Simulation summary

tetragonal Ag₂As₂MgZn (P-4m2, no. 115) | DFT-PBEsol | density of states within about 0.2 eV of the Fermi energy 0.106 states/eV per atom
tetragonal AlGe₂In (P4/mmm, no. 123) | DFT (r2SCAN) (remark: doubtful) | density of states within about 0.2 eV of the Fermi energy 0.364 states/eV per atom | Fermi velocity averaged over the Fermi surface 11.17 10⁵ m/s
hexagonal GaNbPd (P6₃/mmc, no. 194) | LDA+SOC | density of states within about 0.2 eV of the Fermi energy 0.607 states/eV per atom
monoclinic CuNiSn₂ (P2₁/m, no. 11) | HSE12s | density of states within about 0.2 eV of the Fermi energy 0.263 states/eV per atom
CoZn (P4/mmm) | DFT (r2SCAN) (remark: doubtful: it relaxed to a cell whose proportions differ from the given one's by over 8%) | density of states within about 0.2 eV of the Fermi energy 0.662 states/eV per atom | Fermi velocity averaged over the Fermi surface 3.932 10⁵ m/s | spin polarization around the Fermi energy -57.18 % | maximum spin magnetic moment on a single atom 1.715 μB
tetragonal BaPRu₂Si (I4mm, no. 107), -1% [001] uniaxial strain | hybrid DFT (HSE06) | density of states within about 0.2 eV of the Fermi energy 0.313 states/eV per atom | energy relative to the unstrained structure 0.462 meV per atom | uniaxial normal stress (compression negative) -0.714 GPa
tetragonal CuTi₄Zn (P4/mmm, no. 123), (110)-oriented surface, t_film = 6.2 Å | DFT-PBEsol | density of states within about 0.2 eV of the Fermi energy 1.716 states/eV per atom
orthorhombic Ag₃CuRu₂ (Amm2, no. 38), -1.5% (001) biaxial strain | DFT (LDA) | density of states within about 0.2 eV of the Fermi energy 1.309 states/eV per atom | maximum spin magnetic moment on a single atom 0.001 μB